DFT results

Calculations on AgSiF6 [P-1] with DFT-r2SCAN yield an enthalpy of formation of -2.61 eV per atom. Calculations on Ca3Ag9In2 [Immm] with DFT-r2SCAN yield an enthalpy of formation of -0.23 eV per atom. With DFT-r2SCAN, we obtain for scandium ruthenium aluminum boride (Sc$_{2}$Ru$_{5}$AlB$_{2}$) [P4/mbm, #127] an enthalpy of formation of -0.64 eV per atom. With DFT-r2SCAN, we obtain for bismuth hafnium tin oxide (BiHfSnO$_{6}$) [P4$_{2}$nm, #102] an enthalpy of formation of -2.16 eV per atom. Calculations on BaNb2O6 [P4/mmm] with DFT-HSE06 (remark: doubtful: it includes the strain energy of another functional's geometry) yield an enthalpy of formation of -2.89 eV per atom. Calculations on lithium nickel fluoride (LiNiF$_{3}$) [R$\bar{3}$c, #167] with DFT-r2SCAN yield an enthalpy of formation of -2.59 eV per atom. With PET-OMAD-S (machine-learned potential), we obtain for strontium calcium tin sulfide (Sr$_{3}$Ca$_{3}$SnS$_{8}$) [R$\bar{3}$m, #166] an enthalpy of formation of -1.84 eV per atom. Calculations on cobalt gallium vanadium telluride (CoGa$_{2}$VTe$_{6}$) [R$\bar{3}$m, #166] with r2SCAN+rVV10 yield an enthalpy of formation of -0.33 eV per atom. With DFT-r2SCAN, we obtain for potassium tin fluoride (K$_{2}$SnF$_{6}$) [P$\bar{3}$m1, #164] an enthalpy of formation of -2.99 eV per atom. Calculations on barium silver tungsten telluride (Ba$_{2}$Ag$_{2}$WTe$_{5}$) [P1, #1] with DFT-r2SCAN yield an enthalpy of formation of -0.87 eV per atom. Calculations on barium scandium copper telluride (BaScCuTe$_{3}$) [Cmcm, #63] with DFT-r2SCAN yield an enthalpy of formation of -1.37 eV per atom. With DFT-r2SCAN, we obtain for Sc$_{2}$CBi [R$\bar{3}$m, #166] an enthalpy of formation of -0.77 eV per atom. Calculations on intermetallic Ti$_{6}$MoAl$_{5}$ [Cmmm, #65] with DFT-r2SCAN yield an enthalpy of formation of -0.36 eV per atom. With DFT-PBEsol, we obtain for barium magnesium silicide (BaMgSi) [P4/nmm, #129] an enthalpy of formation of -0.43 eV per atom. Calculations on Si2BP [I-42d] with DFT-HSE06 yield an enthalpy of formation of -0.20 eV per atom. With DFT-r2SCAN, we obtain for intermetallic TiCoIrPt [Pmmm, #47] an enthalpy of formation of -0.70 eV per atom. With DFT-r2SCAN, we obtain for AlGa$_{3}$NAs$_{3}$ [Cm, #8] an enthalpy of formation of -0.40 eV per atom. With DFT-r2SCAN, we obtain for MnPdAuZn [I-4m2] an enthalpy of formation of -0.41 eV per atom. With DFT-HSE06, we obtain for Y4C2SeS [R3m] (2 + 2 superlattice) an enthalpy of formation of -1.36 eV per atom. Calculations on intermetallic Ca$_{3}$Ag$_{7}$Zn$_{4}$ [C2/m, #12] with DFT-r2SCAN yield an enthalpy of formation of -0.23 eV per atom. With DFT-HSE06, we obtain for Ni$_{7}$Ca$_{3}$SiGe [R$\bar{3}$m, #166] (R-3m order with 0% unlike pairs) (remark: doubtful: it includes the strain energy of another functional's geometry) an enthalpy of formation of -0.32 eV per atom. With DFT-r2SCAN, we obtain for intermetallic SrMg$_{4}$Pt [Pmma, #51] an enthalpy of formation of -0.45 eV per atom. Calculations on intermetallic YHfPd$_{2}$ [P4/mmm, #123] with DFT-r2SCAN yield an enthalpy of formation of -0.75 eV per atom. With r2SCAN+rVV10, we obtain for intermetallic SrPtAuBi$_{2}$ [P2$_{1}$/m, #11] an enthalpy of formation of -0.57 eV per atom. Calculations on intermetallic TiPt$_{3}$In$_{2}$ [P4/mmm, #123] with DFT-HSE06 (remark: doubtful: it includes the strain energy of another functional's geometry) yield an enthalpy of formation of -0.78 eV per atom. Calculations on intermetallic LaRhGa$_{2}$ [Cmmm, #65] with DFT-PBEsol yield an enthalpy of formation of -0.75 eV per atom. With r2SCAN+rVV10, we obtain for Sn$_{4}$SbSe$_{7}$ [P$\bar{3}$m1, #164] an enthalpy of formation of -0.39 eV per atom. With DFT-r2SCAN, we obtain for AlGa$_{4}$N$_{4}$Sb [Imm2, #44] an enthalpy of formation of -0.36 eV per atom. With DFT-r2SCAN, we obtain for AlB2-type LuB$_{2}$ an enthalpy of formation of -0.77 eV per atom. Calculations on ordered CsSr$_{0.5}$Ca$_{0.5}$Br$_{3}$ [P2$_{1}$/c, #14] with DFT-r2SCAN yield an enthalpy of formation of -2.27 eV per atom. Calculations on LaTa2NbN6 [Pnma] with DFT-r2SCAN yield an enthalpy of formation of -1.35 eV per atom. Calculations on LuTeO$_{3}$Br [Pnma, #62] with DFT-r2SCAN yield an enthalpy of formation of -2.21 eV per atom.